Simulation summary

Formula, Symmetry, Method, Result
Nb2CSe2, R-3m, PBEsol+DMFT, electronic heat capacity coefficient γ 2.830 mJ/(mol K²)
CrMn6Ge6, P6/mmm, r²SCAN, energy above hull 56 meV/atom; cohesive energy 3.64 eV/atom; states at Fermi level 0.34 per eV per atom; unenhanced Sommerfeld coefficient 10.4 mJ/(mol K²); density 7.42 g/cm³